Computed values

With r2SCAN+rVV10 with HSE06 band edges, we obtain for Pnma GeSe(100) on P63/mmc WSe2(0001) an Ev(GeSe) - Ev(WSe2) of 0.30 eV and an Ec(GeSe) - Ec(WSe2) of 0.21 eV. Calculations on I4/mmm CaO2(001) on Pnma Cs2S(100) with r2SCAN+rVV10 with HSE06 band edges yield an Ev(CaO2) - Ev(Cs2S) of -1.69 eV.